Calculated properties

MACE-MPA-0 (machine-learned potential) gives monoclinic gallium oxide a unit cell volume (20 atoms) of 218.6 Å³ and a volume per atom of 10.93 Å³.